## RhRuSnZn (F-43m)
r²SCAN results
unit cell volume: 237.8 Å³
number of atoms in the cell: 16

## HfSi (Cmmm)
LDA results
volume of the unit cell (Z = 2): 66.51 Å³

## PbSn (Pmma)
GGA-PBE results
unit cell volume: 159.9 Å³
number of formula units Z: 2
volume per atom: 39.97 Å³

## CdHgS3SeZn2 (Cm)
vdW-DF-cx results
unit cell volume: 376.1 Å³
number of formula units Z: 2

## Se10Sn2Ti2Zr (C2/m)
rVV10 results
conventional cell volume: 759.5 Å³
number of formula units Z: 2

## Co2RuTa (I4/mmm)
GGA-PBEsol results
unit-cell volume: 100.4 Å³
number of atoms in the cell: 8
volume per atom: 12.55 Å³

## BiS4Sb3Te2 (Cm)
rVV10 results
unit cell volume (20 atoms): 567.0 Å³

## Zr4In3 (P6/mmm)
MACE-MPA-0 (machine-learned potential) results
volume of the conventional unit cell (7 atoms): 156.2 Å³